PET-OMat, anharmonic (SCPH), static frequency at 300 K, on a structure that the potential relaxed and DFT didn't predicts that LaRhSeO₆ (P312) (temperature: 300) has a static ω(Γ) of the lowest optical branch at room temperature (SCPH, MLIP) of 111 1/cm.